Hf4VGa3 (space group I4/mcm), (100) surface, 10.4 Å film by PBEsol -> density of states within about 0.2 eV of the Fermi level 1.038 states/eV per atom
Sn0.486Sr0.514Te (space group Fm-3m), random alloy by r2SCAN+rVV10 -> energy of formation -1.15 eV per atom